Q: What does DFT-HSE06 give for the (1 0 $\bar{1}$) face of monoclinic Ba$_2$GeSe$_2$S$_2$ [No. 11] (outermost layer Ba, subsurface S, from the bulk band edges)?
A: The surface ionisation energy is 4.43 eV.

Q: What does r2SCAN+D3(BJ)-ATM give for the (1 0 0) face of tetragonal TiZr$_2$O$_6$ [No. 136] (7.1 Å film)?
A: The surface ionisation energy is 7.78 eV.

Q: What does DFT-r2SCAN give for the (1 0 0) face of orthorhombic Fe$_2$LaCaO$_6$ [No. 31] (outermost layer CaLaO$_2$, subsurface 2 O, from the bulk band edges)?
A: The surface ionisation energy is 3.03 eV.

Task: estimate the r2SCAN+rVV10 result for the (0 0 1) face of monoclinic Sn$_2$Mg$_2$As$_3$P [No. 5] (outermost layer half a layer of As, subsurface Mg, from the bulk band edges).
Answer: surface ionisation energy 4.81 eV

Task: estimate the DFT-HSE06 result for the (1 1 0) face of monoclinic CdAg$_2$GeTeSe$_3$ [No. 8] (outermost layer half a layer of Se, subsurface Cd, from the bulk band edges).
Answer: surface ionisation energy 5.65 eV

Task: estimate the r2SCAN+U result for the (11$\bar{2}$0) face of 2H-MnBaO$_3$ [No. 194] (outermost layer O, subsurface BaMnO, from the bulk band edges).
Answer: surface ionisation energy 6.24 eV

Task: estimate the DFT-HSE06 result for the (0 0 1) face of monoclinic MoBaO$_4$ [No. 12] (outermost layer BaO$_2$ (out of BaO$_3$), subsurface 2 O, from the bulk band edges).
Answer: surface ionisation energy 7.37 eV

Q: What does DFT-HSE06 give for the (10-10) surface of BiScO3 [R3c] (ending in O over BiSc, from the bulk band edges)?
A: The surface ionisation energy is 6.42 eV.